DFT results

[GGA-PBE] LaB₆ (lanthanum boride) in Pm3̄m: unit cell volume (Z = 1) = 71.75 Å³
[PET-OMAD-S (machine-learned potential)] Ge₅SeTe₄ in R3m: cell volume (hexagonal axes, 30 atoms) = 840.1 Å³